Calculated properties

r2SCAN meta-GGA predicts that P2O5 (P4_122, no. 91) has a unit-cell volume (Z = 4) of 331.5 Å³.
PET-OMat-S (machine-learned potential) gives CaH2 (P4_2/mnm, no. 136) a unit-cell volume of 95.06 Å³ and a number of formula units Z of 2.
DFT (PBEsol) gives Li6Be3Si2Ge (Imm2, no. 44) a unit-cell volume (24 atoms) of 286.6 Å³.
r²SCAN+rVV10 gives KYSe2 (R-3m, no. 166) a unit-cell volume (hexagonal axes) of 342.7 Å³ and a number of atoms in the cell of 12.
r2SCAN meta-GGA predicts that Ti2RhPd2 (Cmcm, no. 63) has a unit-cell volume of 301.2 Å³ and a number of formula units Z of 4.
DFT-LDA predicts that Fe3Al (Fm-3m) (remark: doubtful) has a unit-cell volume of 169.5 Å³, a number of formula units Z of 4 and a volume per atom of 10.59 Å³.
DFT (PBEsol) predicts that Hf2CuGa2 (P4/mbm, no. 127) has a unit-cell volume of 167.1 Å³, a number of formula units Z of 2 and a volume per atom of 16.71 Å³.
r²SCAN+U gives VSF3 (P21/c) a unit-cell volume of 295.6 Å³ and a number of formula units Z of 4.
r2SCAN meta-GGA gives Ga13Sn3 (Amm2) a unit-cell volume of 648.3 Å³ and a number of formula units Z of 2.
r2SCAN meta-GGA gives InGa4AlN6 (P3, no. 143) a unit-cell volume of 142.2 Å³ and a number of formula units Z of 1.
r2SCAN meta-GGA gives CdBe2SiSe5 (P1, no. 1) a unit-cell volume of 197.7 Å³, a number of formula units Z of 1 and a volume per atom of 21.97 Å³.
DFT (PBEsol) predicts that Ba2EuReO6 (Fm-3m, no. 225) (remark: not the ground state) has a unit-cell volume (40 atoms) of 597.3 Å³ and a volume per atom of 14.93 Å³.